First-principles data

We ran r2SCAN on Hf₄CO [P2₁/c] and found that its lightness in the CIE L*a*b* color space is 71, its a* is 3, its b* is 2 and its chroma in the CIE L*a*b* colour space is 3.